First-principles data

| crystal | space group | system | functional | remark | result |
|---|---|---|---|---|---|
| Bi₃V₁₆O₃₂ | P1 | - | r²SCAN+U | - | magnetic moment 0.45 μB/atom |
| Cs3PaSe4 | Cmmm | - | r²SCAN+rVV10 | - | calculated minimum direct band gap with spin-orbit coupling 1.14 eV |
| gallium(III) sulfide | R-3m | - | r²SCAN+rVV10 | - | gallium 4s occupation number per atom 1.0; occupied Ga 4s band centre relative to the VBM -6.89 eV; gallium 4p occupation number per atom 1.7; sulfur 3p occupation number per atom 4.5; occupied S 3p band centre relative to the VBM -2.42 eV |
| AsP₅ | Cm | 2D form, number of layers: 1 | DFT (LDA) | doubtful | surface EA 4.44 eV |